Q: What does r2SCAN+rVV10 give for monoclinic TiNb2O (#11)?
A: The volume per atom is 14.2 A^3/atom.

Task: estimate the DFT (r2SCAN) result for a random substitutional alloy of SrZr0.875Hf0.125O3 (#62).
Answer: volume per atom 13.9 A^3/atom

Q: What does r2SCAN+D3(BJ)-ATM give for hexagonal Mg2ScZn6 (#191)?
A: The volume per atom is 16.4 A^3/atom.

Task: estimate the DFT (r2SCAN) result for rhombohedral Y2Zr3Zn2 (#160).
Answer: volume per atom 22.9 A^3/atom